Simulation summary

Crystal; Space group; Functional; Result
TaMnRh2; I4/mmm; DFT (r2SCAN); "plasma energy ħω_p 1.79 eV; √⟨v_F²⟩ 3.08 ×10⁵ m/s; ρ·λ 52.5 ×10⁻¹⁶ Ω m²; minimum plasma frequency 1.41 eV; maximum Drude plasma frequency 2.37 eV; product of bulk resistivity and mean free path (ρ_0λ) along the optimal axis 32.2 ×10⁻¹⁶ Ω m²"
intermetallic LuPd₃; Pm-3m, cubic; DFT (r2SCAN); "plasma energy ħω_p 4.81 eV; √⟨v_F²⟩ 5.22 ×10⁵ m/s; ρ·λ 13.5 ×10⁻¹⁶ Ω m²"
europium scandium oxide Eu₃Sc₂O₇; Cmc2₁, orthorhombic; DFT (r2SCAN); "plasma energy ħω_p 0.45 eV; √⟨v_F²⟩ 0.30 ×10⁵ m/s; ρ·λ 80.1 ×10⁻¹⁶ Ω m²; minimum plasma frequency 0.06 eV; maximum Drude plasma frequency 0.58 eV; product of bulk resistivity and mean free path (ρ_0λ) along the optimal axis 48.9 ×10⁻¹⁶ Ω m²"
Ca2Mn2C2N; C2/m; DFT (r2SCAN); "plasma energy ħω_p 2.59 eV; √⟨v_F²⟩ 3.90 ×10⁵ m/s; ρ·λ 31.2 ×10⁻¹⁶ Ω m²; minimum plasma frequency 0.83 eV; maximum Drude plasma frequency 4.24 eV; product of bulk resistivity and mean free path (ρ_0λ) along the optimal axis 12.5 ×10⁻¹⁶ Ω m²"
intermetallic Nb₆RhAl; Pm-3, cubic; DFT (r2SCAN); "plasma energy ħω_p 3.06 eV; √⟨v_F²⟩ 2.65 ×10⁵ m/s; ρ·λ 15.9 ×10⁻¹⁶ Ω m²"
ordered Mg₀.₂₅Zn₁.₇₅Ga₃; R-3, rhombohedral; DFT (r2SCAN); "plasma energy ħω_p 5.98 eV; √⟨v_F²⟩ 8.40 ×10⁵ m/s; ρ·λ 12.4 ×10⁻¹⁶ Ω m²; minimum plasma frequency 5.86 eV; maximum Drude plasma frequency 6.04 eV; product of bulk resistivity and mean free path (ρ_0λ) along the optimal axis 12.1 ×10⁻¹⁶ Ω m²"
intermetallic Ba₄Zn₂Ga; R-3m, rhombohedral; DFT (r2SCAN); "plasma energy ħω_p 2.24 eV; √⟨v_F²⟩ 3.05 ×10⁵ m/s; ρ·λ 32.9 ×10⁻¹⁶ Ω m²; minimum plasma frequency 2.10 eV; maximum Drude plasma frequency 2.31 eV; product of bulk resistivity and mean free path (ρ_0λ) along the optimal axis 30.9 ×10⁻¹⁶ Ω m²"
intermetallic Mg₅Ag₆; Immm, orthorhombic; DFT (r2SCAN); "plasma energy ħω_p 6.73 eV; √⟨v_F²⟩ 10.1 ×10⁵ m/s; ρ·λ 11.6 ×10⁻¹⁶ Ω m²; minimum plasma frequency 6.19 eV; maximum Drude plasma frequency 7.09 eV; product of bulk resistivity and mean free path (ρ_0λ) along the optimal axis 10.6 ×10⁻¹⁶ Ω m²"
VPt3; Pm-3m; DFT (r2SCAN); "plasma energy ħω_p 4.63 eV; √⟨v_F²⟩ 3.62 ×10⁵ m/s; ρ·λ 9.40 ×10⁻¹⁶ Ω m²; degree of spin polarization of the current 47 %"
intermetallic Ca₂Au₃Zn₄Al; P-4m2, tetragonal; DFT (r2SCAN); "plasma energy ħω_p 5.62 eV; √⟨v_F²⟩ 7.23 ×10⁵ m/s; ρ·λ 12.1 ×10⁻¹⁶ Ω m²; minimum plasma frequency 3.96 eV; maximum Drude plasma frequency 6.29 eV; product of bulk resistivity and mean free path (ρ_0λ) along the optimal axis 9.84 ×10⁻¹⁶ Ω m²"
intermetallic Ir₂TaAl; P4/mmm, tetragonal; DFT (r2SCAN); "plasma energy ħω_p 6.75 eV; √⟨v_F²⟩ 8.19 ×10⁵ m/s; ρ·λ 9.28 ×10⁻¹⁶ Ω m²; minimum plasma frequency 6.71 eV; maximum Drude plasma frequency 6.83 eV; product of bulk resistivity and mean free path (ρ_0λ) along the optimal axis 8.81 ×10⁻¹⁶ Ω m²"
barium palladium zinc arsenide Ba₂Pd₆ZnAs; C2/m, monoclinic; DFT (r2SCAN); "plasma energy ħω_p 2.32 eV; √⟨v_F²⟩ 3.38 ×10⁵ m/s; ρ·λ 34.0 ×10⁻¹⁶ Ω m²; minimum plasma frequency 1.58 eV; maximum Drude plasma frequency 2.97 eV; product of bulk resistivity and mean free path (ρ_0λ) along the optimal axis 23.7 ×10⁻¹⁶ Ω m²"
SrCoAl2; Cmcm; DFT (r2SCAN); "plasma energy ħω_p 3.00 eV; √⟨v_F²⟩ 3.92 ×10⁵ m/s; ρ·λ 23.4 ×10⁻¹⁶ Ω m²; minimum plasma frequency 1.17 eV; maximum Drude plasma frequency 4.00 eV; product of bulk resistivity and mean free path (ρ_0λ) along the optimal axis 13.3 ×10⁻¹⁶ Ω m²"
Cs2Ni2US4; C2/m; DFT (r2SCAN); "plasma energy ħω_p 1.25 eV; √⟨v_F²⟩ 1.89 ×10⁵ m/s; ρ·λ 62.1 ×10⁻¹⁶ Ω m²; minimum plasma frequency 0.33 eV; maximum Drude plasma frequency 1.93 eV; product of bulk resistivity and mean free path (ρ_0λ) along the optimal axis 28.0 ×10⁻¹⁶ Ω m²"
yttrium copper gold germanide Y₂CuAu₃Ge₄; P-4m2, tetragonal; DFT (r2SCAN); "plasma energy ħω_p 3.67 eV; √⟨v_F²⟩ 5.67 ×10⁵ m/s; ρ·λ 22.3 ×10⁻¹⁶ Ω m²; minimum plasma frequency 2.14 eV; maximum Drude plasma frequency 4.23 eV; product of bulk resistivity and mean free path (ρ_0λ) along the optimal axis 17.0 ×10⁻¹⁶ Ω m²"
Sc5Mg4Zn2; Pbam; DFT (r2SCAN); "plasma energy ħω_p 2.51 eV; √⟨v_F²⟩ 2.53 ×10⁵ m/s; ρ·λ 22.0 ×10⁻¹⁶ Ω m²; minimum plasma frequency 1.74 eV; maximum Drude plasma frequency 3.44 eV; product of bulk resistivity and mean free path (ρ_0λ) along the optimal axis 13.4 ×10⁻¹⁶ Ω m²"